* MgTiN2 [Pnma]: HSE06 with spin–orbit coupling σ/τ (undoped, 900 K) 0.00021 ×10¹⁸ per Ω m s